Simulation summary

Formula  Method  Remark  Result
B<sub>6</sub>As (0001) (R-3m)/ZrO<sub>2</sub> (111) (Fm-3m) stack  r2SCAN+rVV10  -  W<sub>sep</sub> 2.22 J m⁻²; minimum distance across the interface d<sub>min</sub> 1.39 Å; interface dipole barrier 1.15 eV
Pmn21 Cu2CdSiSe4(110) on P63mc ZnO(10-10)  r2SCAN+rVV10  -  W<sub>sep</sub> 0.617 J m⁻²; minimum distance across the interface d<sub>min</sub> 2.04 Å; interface dipole barrier -0.209 eV
Mo (111) (Im-3m)/Cu (111) (Fm-3m) stack  r2SCAN+rVV10  -  W<sub>sep</sub> 3.49 J m⁻²; minimum distance across the interface d<sub>min</sub> 2.38 Å; contact potential difference -0.95 eV
InTaO<sub>4</sub> (010) (P2/c)/ZnO (10-10) (P6<sub>3</sub>mc) stack  r2SCAN+rVV10  -  W<sub>sep</sub> 1.93 J m⁻²; minimum distance across the interface d<sub>min</sub> 1.97 Å; interface dipole barrier -0.366 eV
I4/mmm Cs2HgO2(001) on C2/m HgCdO2(11-1)  r2SCAN+rVV10  -  W<sub>sep</sub> 0.311 J m⁻²; minimum distance across the interface d<sub>min</sub> 3.15 Å; interface dipole barrier -1.78 eV
P21/m ZrTe3(10-1) on F-43m GaN(110)  r2SCAN+rVV10  this method failed a lab check: work of separation  W<sub>sep</sub> 0.67 J m⁻²
BeO (11-20) (P6<sub>3</sub>mc)/Ag<sub>2</sub>GeO<sub>3</sub> (011) (P2<sub>1</sub>2<sub>1</sub>2<sub>1</sub>) stack  r2SCAN+rVV10  -  W<sub>sep</sub> 1.28 J m⁻²; minimum distance across the interface d<sub>min</sub> 1.67 Å; interface dipole barrier 0.81 eV
CaO (100) (Fm-3m)/LaN (100) (Fm-3m) stack  r2SCAN+rVV10  -  W<sub>sep</sub> 0.531 J m⁻²; minimum distance across the interface d<sub>min</sub> 2.82 Å; interface dipole barrier -0.601 eV